DFT results

According to rev-vdW-DF2, Hf5TiS6 (P-62m, no. 189) (remark: doubtful: it includes the strain energy of another functional's geometry) has an E_mix (ref. TiS and HfS, both P-6m2) of -5.015 meV/atom.